Computed values

DFT-r2SCAN predicts that TiB2 in P-3m1 has a density of 4.14 g/cm³, a cohesive energy of 6.36 eV/atom and a states at Fermi level of 0.269 per eV per atom. Experiment gives TiB2 (P6/mmm) a density of 4.5 g/cm³ (whisker) and a cohesive energy of 435 kcal/mol (298 K).
DFT-r2SCAN gives V2Ru5Ir in Cm a permittivity at 633 nm (ε1) of 5.7 and a permittivity at 633 nm (ε2) of 48.
DFT-r2SCAN gives CrP in P63/mmc a unscreened plasma energy of free electrons of 2.82 eV, a lowest plasmon of 20.55 eV, a sunlight absorbed by an opaque piece of 54 %, a daylight through a 10 nm film of 32 % and a mean interband ε2 from 800 to 2500 nm of 20.
DFT-r2SCAN gives ZrIrCu in Cmcm a quadrupole coupling size (Cu) of 24.5 MHz and a highest NQR line (Cu) of 12.3 MHz.
r2SCAN and r2SCAN+rVV10 predicts that Sn3TeS8 in R-3m has a static permittivity of 25.5.
r2SCAN+U gives LuPu2O4 in Fd-3m a site moments (O) of -0.03 μB.
PET-OMAD-S (machine-learned potential) predicts that La3In2 in Immm has a volume of 30.2 Å³/atom.
r2SCAN with HSE06's shift gives a-(ZrO2)0.317(PbO)0.251(Bi2O3)0.093(TeO2)0.339 (remark: a learned potential made the glass) a calculated Tauc gap of 3.373 eV and a refractive index at 633 nm of 2.219.
DFT-r2SCAN predicts that YCu3O6 in C2/m has a net moment of 0.00 μB/atom.
DFT-r2SCAN gives wurtzite BeSe in P63mc a shear modulus of 56.2 GPa, a Young's modulus of 136 GPa, a Poisson ratio of 0.21, a density of 4.24 g/cm³, a hydrostatic bulk modulus of 79.4 GPa and a universal anisotropy index of 0.16. Measurements on BeSe (sphalerite, F-43m) find a density of 4.315 g/cm³. Measurements on BeSe (zincblende, F-43m) find a bulk modulus of 92 GPa.
DFT-HSE06 gives an Al-for-Zn substitution (AlZn) in BaZnPF in P4/nmm (remark: further charges may be stable) a transition level above valence band (+1/0) of 1.21 eV and a transition level below conduction band (+1/0) of 0.01 eV.
DFT-r2SCAN predicts that In8Ga2Bi in C2/m has a plasma frequency of 6.57 eV, a rms Fermi velocity of 9.94 ×10⁵ m/s, a resistivity times mean free path of 12.1 ×10⁻¹⁶ Ω m², a lowest plasma frequency of 6.39 eV, a highest plasma frequency of 6.82 eV and a resistivity times mean free path along best axis of 11.3 ×10⁻¹⁶ Ω m².
r2SCAN+U predicts that CrSnF4 in I41md has a sizes of spin moments (with spin-orbit coupling, Cr) of 3.16 μB and a net spin moment (with spin-orbit coupling) of 4.00 μB per formula unit.
r2SCAN+U+rVV10 predicts that CoTeO4 in P2/m has a sizes of spin moments (with spin-orbit coupling, Co) of 2.59 μB.
DFT-r2SCAN gives Zr2V3Fe in R-3m a states at the Fermi level per eV per atom of its element (Zr 4d) of 0.52, a states at the Fermi level per eV per atom of its element (V 3d) of 0.91 and a states at the Fermi level per eV per atom of its element (Fe 3d) of 0.33.
DFT-PBEsol gives IrCu3 in Pmmm (using the IrRh3 cell parameters) a density of states within about 0.2 eV of the Fermi level of 0.921 states/eV per atom, a mean Fermi velocity of 3.447 10⁵ m/s, a Drude plasma energy (mean over directions) of 5.432 eV and a resistivity times mean free path, ρλ (mean over directions) of 7.609 10⁻¹⁶ Ω m².
PBEsol+DMFT predicts that Ta3VC2P2 in P-3m1 has a largest lasting moment of a d shell in the paramagnet of 0.173 μB, a largest instantaneous moment of a d shell of 1.796 μB and a mass enhancement of the quasiparticles of 1.102.
DFT-r2SCAN gives SrTeO4 in Pbcn a rms displacement at 298 K (Sr, a) of 0.087 Å, a rms displacement at 298 K (Sr, b) of 0.085 Å, a rms displacement at 298 K (Sr, c) of 0.118 Å, a rms displacement at 298 K (Te, a) of 0.082 Å, a rms displacement at 298 K (Te, b) of 0.075 Å and a rms displacement at 298 K (Te, c) of 0.065 Å.
DFT-r2SCAN predicts that SrAu2Ga2 in P4/nmm has a volume of 21.4 Å³/atom.
DFT-HSE06 predicts that LiRuCl2F4 in P-421m has a calculated least direct gap of 2.21 eV.
MS2 gives Hf2Pd2Ni2ZnGa in P-4m2 (periodic 1/1 multilayer) (remark: doubtful: it includes the strain energy of another functional's geometry) an energy of formation of -0.55 eV/atom.
DFT-r2SCAN gives MoMn3Ga2C2 in P3m1 an energy of formation of -0.15 eV/atom.
DFT-r2SCAN predicts that HfAgAu2 in Pmmn has a field gradient Vzz (Ag) of 2.62 ×10²¹ V/m² and a field gradient's asymmetry (Ag) of 0.19.
DFT-r2SCAN gives La2Pd2Ag in Cmmm (-1% biaxial strain in the (001) plane) a volume of 24.3 Å³/atom.